Computed values

formula & case & theory & result \\
\hline
cubic ZrRh$_{3}$ (111)/hexagonal V$_{2}$AlC (0001) stack & - & r²SCAN+rVV10 & work of separation 5.81 J/m²; shortest distance across 2.61 Å; contact potential -0.48 eV \\
double perovskite NaLaMgTeO$_{6}$ & hole carriers & r²SCAN with spin–orbit coupling & highest power factor over relaxation time (300 K) 21 ×10¹⁰ W/(m K² s); highest power factor over relaxation time (600 K) 33 ×10¹⁰ W/(m K² s); highest power factor over relaxation time (900 K) 36 ×10¹⁰ W/(m K² s) \\